Crystal & Space group & Functional & Result \\
\hline
Cu2Sc & I4/mmm, No. 139 & PW91 & cell volume V 89.14 Å³; number of formula units Z 2 \\
β-tin Si & I41/amd & GGA-PBE & cell volume V 61.91 Å³; number of atoms in the cell 4 \\